| formula | space group | system | theory | constant-volume heat capacity at 298 K (r2SCAN, harmonic approximation) [J/(mol K)] |
|---|---|---|---|---|
| Bi8AlNi8Pr7 | F-43m, No. 216 | - | r2SCAN, harmonic, at constant volume | 581 |
| Rh<sub>4</sub>ZnSi<sub>2</sub> | P4/mmm, #123 | - | r2SCAN, harmonic, at constant volume | 157.5 |
| Rb2SnTe4 | Pnma | element: Rb | r2SCAN+rVV10, harmonic, at constant volume | 171.5 |
| apatite-type Pb<sub>3</sub>Y<sub>2</sub>Si<sub>3</sub>O<sub>12</sub> | - | element: Pb | r2SCAN, harmonic, at constant volume | 364 |